Q: What does r2SCAN+rVV10 give for Na3Ce2YSe6 (C2/m)?
A: The nearest neighbours (Y–Se) is 2.88 Å, the nearest neighbours (Ce–Se) is 2.97 Å and the nearest neighbours (Na–Se) is 3.01 Å.

Task: estimate the r2SCAN meta-GGA result for tetragonal Er2Mg (I4/mmm).
Answer: net moment without 4f moments 1.06 μB per formula unit, magnetisation without 4f moments 0.15 T and spin polarisation at Fermi level percent without 4f moments -15

Task: estimate the GGA-PBEsol result for chalcopyrite CdSnAs2 (I-42d) (remark: doubtful: differences from other cells or methods may come from unequal k-meshes, smearings or other settings; without LO-TO splitting).
Answer: top optical phonon 223 cm⁻¹

Q: What does r2SCAN+rVV10 give for orthorhombic RbMgI3 (Pnma)?
A: The rms displacement along one axis at 0 K (Rb) is 0.057 Å, the rms displacement along one axis at 0 K (Mg) is 0.067 Å and the rms displacement along one axis at 0 K (I) is 0.047 Å.